When BaIn2Te4 (space group Cccm) (at T = 300 K) is calculated with r²SCAN+rVV10, the cubic forces at classical thermal displacements percent of harmonic is 21, the four phonon percent of heat carrying phonons scattering is 9 and the tunnelling percent of conductivity is 5. When SrB2S4 (space group Cccm) is calculated with r²SCAN, the bulk over shear modulus is 1.68, the longitudinal sound speed is 5.50 km/s, the transverse sound speed is 3.17 km/s, the mean sound speed is 3.52 km/s, the Debye temperature is 388 K and the minimum lattice thermal conductivity is 0.91 W/(m K). We ran r²SCAN on AgPdSe2 (space group R3m) and found that its volume is 19.9 Å³/atom. When MnSO4 (space group Cmcm) (at 600 K) is calculated with r²SCAN+U, the median free path (heat carriers) is 4.5 nm, the median speed (heat carriers) is 2.9 km/s and the median lifetime (heat carriers) is 1.4 ps. We ran Stillinger-Weber (force field) on CdZn3S3Se (space group Cm) and found that its lowest optical phonon at the zone centre (negative if imaginary) is 93.56 cm⁻¹. When CaV(BO3)2 (space group P-1) (at T = 600 K) is calculated with r²SCAN+U, the frequency below which heat is carried (50%) is 107 cm-1 and the frequency below which heat is carried (90%) is 306 cm-1. We ran r²SCAN+U on Ba2MnO4 (space group Pnma) and found that its mean Bader basin volume (Ba) is 23.4 Å³, its mean Bader basin volume (Mn) is 8.5 Å³ and its mean Bader basin volume (O) is 15.3 Å³. When Cr migration by the interstitial mechanism in Sc2O3 (space group Ia-3) (bixbyite, charge +3, unpaired electrons: 3) is calculated with HSE06 (remark: r2SCAN's barrier changed by -0.40 eV from the smaller supercell to the larger, so it may not be converged in the cell's size), the migration barrier (in all three dimensions) is 2.15 eV.